Simulation summary

Task: estimate the PET-OMat-S (machine-learned potential) result for La₂Mn₂CSi₂ (C2/m).
Answer: enthalpy of formation -0.6 eV per atom

Task: estimate the r2SCAN-L result for ZrRuNiSi₂ (I-4m2).
Answer: enthalpy of formation -0.7 eV per atom

Task: estimate the r2SCAN meta-GGA result for Mo₃CrRh₄ (I4/mmm).
Answer: enthalpy of formation -0.1 eV per atom

Task: estimate the r2SCAN meta-GGA result for InSbCl₆ (C2/m).
Answer: enthalpy of formation -1.1 eV per atom

Q: What does r2SCAN meta-GGA give for Ti₃AsSe₃ (P6₃/m)?
A: The enthalpy of formation is -1.3 eV per atom.

Task: estimate the r2SCAN+rVV10 result for Rb2Li2HfTe4 (C222).
Answer: enthalpy of formation -1.2 eV per atom

Task: estimate the r2SCAN meta-GGA result for Ti₂Ni₂GaBi (I-42d).
Answer: enthalpy of formation -0.5 eV per atom

Task: estimate the revTPSS result for LaNi12B6 (Cmc21).
Answer: enthalpy of formation -0.4 eV per atom

Q: What does DFT (PBEsol) give for TlAlO₂ (P6₃/mmc)?
A: The enthalpy of formation is -2.0 eV per atom.

Task: estimate the r2SCAN meta-GGA result for Fe₃NiAs₈ (P2/m).
Answer: enthalpy of formation -0.2 eV per atom

Task: estimate the r2SCAN meta-GGA result for TaWB2 (Amm2).
Answer: enthalpy of formation -0.6 eV per atom

Task: estimate the r2SCAN meta-GGA result for Ni2TiSi (Fm-3m).
Answer: enthalpy of formation -0.6 eV per atom

Task: estimate the MACE-MPA-0 (machine-learned potential) result for NbWSi2C4 (P3m1).
Answer: enthalpy of formation 0.0 eV per atom

Q: What does r2SCAN meta-GGA give for ordered CdTe₀.₈S₀.₂ (R3m)?
A: The enthalpy of formation is -0.6 eV per atom.

Q: What does r2SCAN meta-GGA give for inverse Heusler Fe₂CoGa?
A: The enthalpy of formation is -0.1 eV per atom.

Q: What does PBEsol+D3 give for MgCdHg2Se4 (Cm) (remark: doubtful: it includes the strain energy of another functional's geometry)?
A: The enthalpy of formation is -0.5 eV per atom.